DFT results

Calculations on Ni2Mn in P-3m1 with LDA (remark: not the ground state) yield a net magnetization of 0.8 μ_B/atom.